Simulation summary

Formula & Space group & Method & Result \\
\hline
half-Heusler LiGaSn & F-43m & r2SCAN+rVV10 & unit-cell volume (12 atoms) 257.0 Å³ \\
rock-salt SrTe & Fm-3m & HSEsol & unit-cell volume (8 atoms) 290.7 Å³ \\
orthorhombic Ti$_2$SnBaO$_6$ & #38 & WC & unit-cell volume (Z = 2) 256.8 Å³ \\
orthorhombic AlI$_3$Cl$_4$ & #31 & r2SCAN+rVV10 & unit-cell volume (16 atoms) 559.4 Å³ \\
trigonal SnIr$_2$MnSc$_2$ & #164 & MACE-MPA-0 (machine-learned potential) & unit-cell volume (Z = 1) 102.5 Å³ \\
orthorhombic ZnHgSe$_2$ & #33 & HSE & unit-cell volume 417.1 Å³; number of formula units Z 4; volume per atom 26.07 Å³ \\
monoclinic Ga$_2$Se$_2$Te & #12 & BEEF-vdW & unit-cell volume 263.0 Å³; number of formula units Z 2 \\
monoclinic Al$_3$Ga$_2$In$_3$PN$_7$ & #8 & PET-OMat-S (machine-learned potential) & unit-cell volume 443.4 Å³; number of formula units Z 2 \\
SrInAl2Sb & P3m1 & GGA-PBEsol & unit-cell volume 137.7 Å³; number of formula units Z 1; volume per atom 27.53 Å³ \\
tetragonal BiAlSr$_2$O$_6$ & #87 & MACE-MPA-0 (machine-learned potential) & unit-cell volume (Z = 2) 262.0 Å³ \\
trigonal Ta$_4$Se$_3$S$_5$ & #156 & HSE06+D3(BJ) & unit-cell volume 226.2 Å³; number of formula units Z 1 \\
orthorhombic GaAu$_3$La$_4$ & #25 & GGA-PBEsol & unit-cell volume (8 atoms) 213.0 Å³; volume per atom 26.62 Å³ \\
monoclinic Ti$_2$FeSi$_2$ & #12 & r²SCAN & unit-cell volume 276.7 Å³; number of atoms in the cell 20; volume per atom 13.83 Å³ \\
C4H7N3O5S & Cc & r2SCAN+rVV10 & unit-cell volume 739.2 Å³; number of atoms in the cell 80 \\
trigonal Fe$_3$Tl$_2$CsO$_6$ & #150 & r2SCAN+rVV10 & unit-cell volume (Z = 2) 395.3 Å³; volume per atom 16.47 Å³ \\
NbNiIr & Ama2 & r²SCAN & unit-cell volume 171.8 Å³; number of formula units Z 4 \\